Calculated properties

Within r2SCAN+rVV10, YSbAs<sub>2</sub> [#6] is found to have a modulus of rigidity of 35.8 GPa, an E of 89.8 GPa, a Poisson's ratio of 0.25, a density ρ of 5.90 g cm⁻³, a bulk modulus −V(∂P/∂V) of 60.6 GPa and a universal elastic anisotropy (A<sub>U</sub>) of 2.2.
TiRuPtAl [#119] was studied in DFT (r2SCAN), where its modulus of rigidity equals 111 GPa, its E equals 286 GPa, its Poisson's ratio equals 0.29, its density ρ equals 10.7 g cm⁻³, its bulk modulus −V(∂P/∂V) equals 223 GPa and its universal elastic anisotropy (A<sub>U</sub>) equals 0.33.
WRh<sub>6</sub>Sn [#123] was studied in DFT (r2SCAN), where its modulus of rigidity equals 132 GPa, its E equals 337 GPa, its Poisson's ratio equals 0.28, its density ρ equals 13.1 g cm⁻³, its bulk modulus −V(∂P/∂V) equals 255 GPa and its universal elastic anisotropy (A<sub>U</sub>) equals 0.24.
Sc<sub>5</sub>PtAg<sub>4</sub> [#123] was studied in DFT (r2SCAN), where its modulus of rigidity equals 36.5 GPa, its E equals 97.3 GPa, its Poisson's ratio equals 0.33, its density ρ equals 7.27 g cm⁻³, its bulk modulus −V(∂P/∂V) equals 98.2 GPa and its universal elastic anisotropy (A<sub>U</sub>) equals 0.48.